- GGG garnet: PBE0 modulus of elasticity in shear (isotropic) 88.0 GPa, orientation-averaged Young's modulus 226 GPa, isotropic Poisson's ratio 0.281, elastic stiffness c11 284 GPa, elastic stiffness c12 116 GPa, elastic stiffness c13 116 GPa [experiment: shear modulus 88.3 GPa (garnet, 298 K, Hill average of single-crystal stiffnesses), Young's modulus 225 GPa (garnet, single crystal), Poisson's ratio 0.28 (garnet, single crystal, average from measured elastic constants, Brillouin scattering), C11 287 GPa (garnet), C12 116 GPa (garnet)]